Within r2SCAN+rVV10, Rb4Ce3PrS8 (R-3m) is found to have an energy above the convex hull of 0.0 meV/atom, a crystallographic density Dx of 4.06 g cm⁻³ and a total magnetization excluding the 4f moments of praseodymium of 1 μB per formula unit. Within r2SCAN+rVV10, cadmium(0001)/W-terminated tungsten carbide-structured tungsten carbide (0001) is found to have a W_sep of 2.26 J m-2, a work of adhesion (capped at twice the metal surface energy) of 0.92 J m-2, a contact angle θ of 0 ° and an interfacial spacing d of 2.63 Å. Within r2SCAN, a (110)-oriented surface of CoFe3 (Cmcm, #63) (top layer FeCo, then 2 Fe) is found to have an outward relaxation of surface Co atoms relative to the slab center of -0.14 Å and an outward relaxation of surface Fe atoms relative to the slab center of -0.03 Å. Within r2SCAN+rVV10, MnRb4S4 (P42/nmc, #137) is found to have a manganese site moment of 2.75 Bohr magnetons and a sulfur site moment of -0.03 Bohr magnetons. Within r2SCAN, GaAlAs2 (C2/m) is found to have a computed lowest direct band-gap energy E_dir of 0.730 eV. Within r2SCAN, HfFe (Pm-3m) is found to have a logarithmic derivative of the magnetic moment with respect to volume of 5.72 and a bulk modulus (K) of 156 GPa. Within r2SCAN, Mo10Si5P (I422) is found to have an interband ε2 at 0.5 eV of 93, an interband ε2 at 0.75 eV of 80, an interband ε2 at 1 eV of 61, an interband ε2 at 1.25 eV of 47, an interband ε2 at 1.5 eV of 32 and an interband ε2 at 2 eV of 22. Pd2ScSi2 (I4/mmm, #139) was studied in r2SCAN, where its Re εr at 633 nm wavelength equals -2.6 and its imaginary part of the dielectric function at 633 nm equals 14.